Calculated properties

| formula | space group | method | result |
|---|---|---|---|
| K2HAsO4·6H2O | #9 | r²SCAN | refractive index for light polarized at θ = 48° from z and φ = 0° from x 1.468; n_b 1.478; refractive index for light polarized at θ = 42° from z and φ = 180° from x 1.486 |
| rhombohedral lanthanum tungsten nitride | - | r²SCAN | n (E ⊥ c) 3.521; n (E ∥ c) 3.108 |
| Ca2Al2O5 | Ima2 | r²SCAN | refractive index for light polarized along the a axis 1.797; n_b 1.792; n (E ∥ c) 1.786 |
| ordered Cd0.5Zn0.5Te | #156 | r2SCAN and r2SCAN+rVV10 | n (E ⊥ c) 2.728; n (E ∥ c) 2.774 |